Simulation summary

PSe3Cl in P21 by r2SCAN+rVV10 → VB1–VB2 splitting 0.00 eV
KHgSbBr6 in P312 by r2SCAN+rVV10 → VB1–VB2 splitting 0.49 eV
monoclinic TiPrCsSe4 in P2_1/m by r2SCAN+rVV10 → VB1–VB2 splitting 0.01 eV
monoclinic LiGe2O6As in C2/c by r2SCAN → VB1–VB2 splitting 0.14 eV
Er2TeSe2 in Immm by r2SCAN+rVV10 → VB1–VB2 splitting 0.11 eV
orthorhombic BaH2TeO2F4 in Pmn2_1 by r2SCAN → VB1–VB2 splitting 0.00 eV
monoclinic Ac4N2Se2S in C2/m by r2SCAN+rVV10 → VB1–VB2 splitting 0.55 eV
Sc2Ti2O7 in C2/m by r2SCAN → VB1–VB2 splitting 0.16 eV
orthorhombic LaSi3N5 in P2_12_12_1 by r2SCAN → VB1–VB2 splitting 0.00 eV
orthorhombic BaSeS3 in Pnma by r2SCAN+rVV10 → VB1–VB2 splitting 0.00 eV
monoclinic LiVO3 in C2/c by r2SCAN → VB1–VB2 splitting 0.00 eV
Y2ScAlO6 in P21/c by r2SCAN → VB1–VB2 splitting 0.01 eV
CaGa2As2 in R-3m by r2SCAN → VB1–VB2 splitting 1.34 eV
orthorhombic CaNaRb2Cl5 in Cmcm by r2SCAN+rVV10 → VB1–VB2 splitting 0.12 eV
orthorhombic AlLiRb2As2 in Ibam by r2SCAN+rVV10 → VB1–VB2 splitting 0.26 eV
orthorhombic lithium metaantimonate (LiSbO3) in Pnna by r2SCAN → VB1–VB2 splitting 0.14 eV